Computed values

monoclinic Cd₄S₃Se (Cm) | Stillinger-Weber (force field) | unit-cell volume: 408.4 Å³ | number of formula units Z: 2
monoclinic PdV₂Te₆ (C2/m) | r2SCAN+rVV10 | unit cell volume (18 atoms): 458.1 Å³
tetragonal NaAgTlGaPo₄ (I4̄) | HSE06+D3 | unit cell volume (16 atoms): 568.0 Å³ | volume per atom: 35.50 Å³
alpha-Ti (P6₃/mmc) | vdW-DF2 | volume of the unit cell: 36.15 Å³ | number of atoms in the cell: 2
trigonal Y₂ErAuZn₂ (P3̄m1) | DFT (PBEsol) | unit-cell volume: 131.4 Å³ | number of atoms in the cell: 6 | volume per atom: 21.91 Å³
cubic PtCu (Pm3̄m) | BEEF-vdW | conventional cell volume: 28.22 Å³ | number of formula units Z: 1
MoGaN2 (P3m1) | DFT (PBEsol) | cell volume V: 45.96 Å³ | number of atoms in the cell: 4 | volume per atom: 11.49 Å³
V2Cr3CP3 (P63/mcm) | DFT (PBE) | unit cell volume: 200.3 Å³ | number of atoms in the cell: 18 | volume per atom: 11.13 Å³
monoclinic In₅GaPSb₅ (Cm) | WC | unit cell volume (Z = 2): 777.9 Å³
τ2-Cr₃Al₉Si | r2SCAN meta-GGA | unit-cell volume (26 atoms): 381.2 Å³ | volume per atom: 14.66 Å³
orthorhombic FeTa₃N₆ (Pnma) | r2SCAN meta-GGA | unit cell volume (40 atoms): 467.6 Å³
tetragonal Cd₂ZnSe₃ (I4̄m2) | r2SCAN meta-GGA | conventional cell volume (Z = 2): 319.4 Å³ | volume per atom: 26.61 Å³
trigonal BaRhPO₆ (P312) | HSE06 hybrid DFT | volume of the unit cell: 119.4 Å³ | number of formula units Z: 1
trigonal W₂MoSiC₄ (P3m1) | HSE06 hybrid DFT | volume of the conventional unit cell: 95.67 Å³ | number of formula units Z: 1 | volume per atom: 11.96 Å³
monoclinic HfSn₂S₄ (C2/m) | r2SCAN+rVV10 | cell volume (14 atoms): 376.0 Å³
tetragonal Na₂PdS₆ (I4/m) | r2SCAN+rVV10 | unit cell volume: 789.8 Å³ | number of formula units Z: 4
In4Al3P6Sb (R3m) | r2SCAN meta-GGA | unit cell volume (hexagonal axes, Z = 3): 1036 Å³ | volume per atom: 24.68 Å³
tetragonal PbC₃ (P4̄m2) | DFT (PBE) | conventional cell volume: 49.17 Å³ | number of formula units Z: 1
tetragonal Ca₂TiFeO₆ (P4/mmm) | DFT (PBEsol) | cell volume (10 atoms): 108.1 Å³
monoclinic Ba₃SrCu₄O₈ (Cm) | DFT (PBEsol) | unit cell volume (32 atoms): 503.4 Å³ | volume per atom: 15.73 Å³
tetragonal MgCdTe₂ (P4̄m2) | DFT (PBEsol) | cell volume V (4 atoms): 135.3 Å³
orthorhombic MnFePtNi₅ (Immm) | PET-OMat-S (machine-learned potential) | unit-cell volume: 379.7 Å³ | number of formula units Z: 4
As2S3 (C2) | r2SCAN+rVV10 | unit cell volume (Z = 4): 480.8 Å³
tetragonal LuHfTaO₆ (P4₂nm) | r2SCAN meta-GGA | volume of the conventional unit cell (Z = 2): 228.0 Å³